HSE06 gives MnS (manganese sulfide) [P6_3/mmc] a largest atom-resolved magnetic moment of 4.40 μ_B, a volume magnetization μ0M of 0.00 T and an energetic preference for ferromagnetism over the lowest-lying alternative ordering of -149 meV per magnetic atom. Measurements on MnS (α, Fm-3m) find an ordered moment of 5 μB (for Mn, 4.2 K).
r2SCAN predicts that Mg2Zr7Pt [P4/mmm] (remark: the magnetic order is undecided) has a largest atom-resolved magnetic moment of 0.18 μ_B, a volume magnetization μ0M of 0.01 T, an abs((N_↑ − N_↓)/(N_↑ + N_↓)) at EF of 0.0 % and an energetic preference for ferromagnetism over the lowest-lying alternative ordering of 0.0 meV per magnetic atom.
r²SCAN+U gives Cs2ScCrF6 [Fm-3m] (remark: the magnetic order is undecided) a largest atom-resolved magnetic moment of 4.11 μ_B, a volume magnetization μ0M of 0.33 T and an energetic preference for ferromagnetism over the lowest-lying alternative ordering of 0.0 meV per magnetic atom.
r²SCAN+U+rVV10 gives CsCoWCl6 [P-6m2] a largest atom-resolved magnetic moment of 2.64 μ_B and a volume magnetization μ0M of 0.00 T.
PBEsol predicts that BaNb2(CN)8 [P422] has a largest atom-resolved magnetic moment of 0.15 μ_B, a volume magnetization μ0M of 0.00 T, an abs((N_↑ − N_↓)/(N_↑ + N_↓)) at EF of 0.0 % and an energetic preference for ferromagnetism over the lowest-lying alternative ordering of -3580 meV per magnetic atom.
r²SCAN+U predicts that K2CrBr4F [P4/mmm] has a largest atom-resolved magnetic moment of 2.53 μ_B, a volume magnetization μ0M of 0.00 T and an energetic preference for ferromagnetism over the lowest-lying alternative ordering of -12 meV per magnetic atom.
r2SCAN gives Rh2Ge3O10 [C2/m] a largest atom-resolved magnetic moment of 0.34 μ_B, a volume magnetization μ0M of 0.00 T and an energetic preference for ferromagnetism over the lowest-lying alternative ordering of -16 meV per magnetic atom.
r2SCAN predicts that Ta2Co5Ir [P4/mmm] has a largest atom-resolved magnetic moment of 1.39 μ_B, a volume magnetization μ0M of 0.43 T, an abs((N_↑ − N_↓)/(N_↑ + N_↓)) at EF of 79 % and an energetic preference for ferromagnetism over the lowest-lying alternative ordering of 11 meV per magnetic atom.
r²SCAN+U predicts that Pt2CrO6 [Pm] has a largest atom-resolved magnetic moment of 2.11 μ_B, a volume magnetization μ0M of 0.25 T, an abs((N_↑ − N_↓)/(N_↑ + N_↓)) at EF of 97 % and an energetic preference for ferromagnetism over the lowest-lying alternative ordering of 72 meV per magnetic atom.
r²SCAN+U gives Rb2FeO3 [Ama2] a largest atom-resolved magnetic moment of 3.06 μ_B, a volume magnetization μ0M of 0.00 T and an energetic preference for ferromagnetism over the lowest-lying alternative ordering of -116 meV per magnetic atom.
r2SCAN gives YGa [I4_1/amd] a largest atom-resolved magnetic moment of 0.09 μ_B, a volume magnetization μ0M of 0.06 T, an abs((N_↑ − N_↓)/(N_↑ + N_↓)) at EF of 46 % and an energetic preference for ferromagnetism over the lowest-lying alternative ordering of 16 meV per magnetic atom.
r2SCAN predicts that RbMnTe2 [I-4m2] has a largest atom-resolved magnetic moment of 4.16 μ_B, a volume magnetization μ0M of 0.33 T, an abs((N_↑ − N_↓)/(N_↑ + N_↓)) at EF of 100 % and an energetic preference for ferromagnetism over the lowest-lying alternative ordering of 31 meV per magnetic atom.
r²SCAN+rVV10 gives Ca2CrOsO6 [R-3] a largest atom-resolved magnetic moment of 2.20 μ_B, a volume magnetization μ0M of 0.00 T and an energetic preference for ferromagnetism over the lowest-lying alternative ordering of -219 meV per magnetic atom.
r2SCAN gives Mn2ZnH [I-4m2] a largest atom-resolved magnetic moment of 3.01 μ_B, a volume magnetization μ0M of 1.81 T, an abs((N_↑ − N_↓)/(N_↑ + N_↓)) at EF of 24 % and an energetic preference for ferromagnetism over the lowest-lying alternative ordering of 16 meV per magnetic atom.
r2SCAN gives Cs2CuB2O5 [Cc] a largest atom-resolved magnetic moment of 0.68 μ_B, a volume magnetization μ0M of 0.00 T and an energetic preference for ferromagnetism over the lowest-lying alternative ordering of -2 meV per magnetic atom.
r²SCAN+U gives TlBiFeO3Cl [P4/nmm] a largest atom-resolved magnetic moment of 3.66 μ_B, a volume magnetization μ0M of 0.00 T and an energetic preference for ferromagnetism over the lowest-lying alternative ordering of -100 meV per magnetic atom.